DFT results

## NaTlCaS2 [C2/m]
PET-OMAD-S+D3(BJ) (machine-learned potential) results
lowest optical phonon at the zone centre (negative if imaginary): 38.67 cm⁻¹

## FrLaO2 [P63/mmc], on the lattice of FrYO2
r2SCAN+D3(BJ)-ATM results
lowest optical phonon at the zone centre (negative if imaginary): 39.48 cm⁻¹
mean electronic relative permittivity: 4.256
long-wavelength refractive index (mean over directions): 2.063
birefringence (extraordinary less ordinary index): -0.078

## Ge4PbC3 [P3m1]
DFT-LDA results
lowest optical phonon at the zone centre (negative if imaginary): 58.11 cm⁻¹

## Ba3La [Cmmm], lattice fixed to that of Ba3Sr
DFT (PBEsol) results
lowest optical phonon at the zone centre (negative if imaginary): 13.90 cm⁻¹

## ordered Sn0.2Ge0.8Te [C2/m]
SevenNet-l3i5 (machine-learned potential) results
lowest optical phonon at the zone centre (negative if imaginary): -74.52 cm⁻¹

## ScNi4Pb [Cmmm], on the lattice of ScNi4Ga
r2SCAN meta-GGA results
lowest optical phonon at the zone centre (negative if imaginary): -70.80 cm⁻¹

## Na2TaBiO6 [R3], under biaxial strain of +1.6% in the (0001) plane, other dimensions fixed
DFT (PBEsol) results
lowest optical phonon at the zone centre (negative if imaginary): 34.89 cm⁻¹
mean electronic relative permittivity: 6.361
long-wavelength refractive index (mean over directions): 2.522

## BiSeO [I4/mmm]
MACE-MPA-0 (machine-learned potential) results
lowest optical phonon at the zone centre (negative if imaginary): 41.97 cm⁻¹

## Ag2ZnGeS3Te [Cm], lattice fixed to that of Ag2ZnSnS3Te
r2SCAN meta-GGA results
lowest optical phonon at the zone centre (negative if imaginary): 44.14 cm⁻¹

## In5GaN6 [P2/m]
DFT (PBEsol) results
lowest optical phonon at the zone centre (negative if imaginary): -28.25 cm⁻¹

## La2Ge2Se [R-3m], lattice fixed to that of La2Ge2Te
PET-OMAD-S (machine-learned potential) results
lowest optical phonon at the zone centre (negative if imaginary): 84.49 cm⁻¹

## ScGaAl2N4 [Pmm2]
r2SCAN meta-GGA results
lowest optical phonon at the zone centre (negative if imaginary): 156.5 cm⁻¹
mean electronic relative permittivity: 5.175
long-wavelength refractive index (mean over directions): 2.275